DFT results

compound	space group	case	theory	result
ScTi4Co3Pd12	R3m	u: 6.5, double counting: fixed, bands: pbesol, kelvin: 600	PBEsol+DMFT at 600 K with U = 6.5 eV and a fixed double counting	magnetic ions' share of the states at the poorer edge of the gap by DMFT, taken as 0 if there is no gap or a wide band sets it 0.00 %
L10 manganese aluminum	-	double counting: fixed, bands: r2scan, kelvin: 600	r²SCAN+DMFT at 600 K with a fixed double counting	magnetic ions' share of the states at the poorer edge of the gap by DMFT, taken as 0 if there is no gap or a wide band sets it 0.00 %
FeSiB	Cmcm	double counting: fixed, bands: pbesol, kelvin: 600	PBEsol+DMFT at 600 K with a fixed double counting	magnetic ions' share of the states at the poorer edge of the gap by DMFT, taken as 0 if there is no gap or a wide band sets it 0.00 %; mean lasting moment of the Fe atoms by DMFT 0.62 μB
Mn8Ge	Fmmm	-	r²SCAN+DMFT at 600 K with a fixed double counting	magnetic ions' share of the states at the poorer edge of the gap by DMFT, taken as 0 if there is no gap or a wide band sets it 0.00 %; mean lasting moment of the Mn atoms by DMFT 3.12 μB
Fe6Zn	R-3m	double counting: fixed, bands: pbesol, kelvin: 600	PBEsol+DMFT at 600 K with a fixed double counting	magnetic ions' share of the states at the poorer edge of the gap by DMFT, taken as 0 if there is no gap or a wide band sets it 0.00 %; mean lasting moment of the Fe atoms by DMFT 1.80 μB
Sr2Fe3RuSi4	P1	double counting: fixed, bands: r2scan, kelvin: 600	r²SCAN+DMFT at 600 K with a fixed double counting	magnetic ions' share of the states at the poorer edge of the gap by DMFT, taken as 0 if there is no gap or a wide band sets it 0.00 %
MnCo5Ga2	P4/mmm	double counting: fixed, bands: r2scan, kelvin: 600	r²SCAN+DMFT at 600 K with a fixed double counting	magnetic ions' share of the states at the poorer edge of the gap by DMFT, taken as 0 if there is no gap or a wide band sets it 0.00 %; mean lasting moment of the Mn atoms by DMFT 3.37 μB
CrKN2	R32	double counting: following, bands: r2scan, kelvin: 600	r²SCAN+DMFT at 600 K	magnetic ions' share of the states at the poorer edge of the gap by DMFT, taken as 0 if there is no gap or a wide band sets it 0.00 %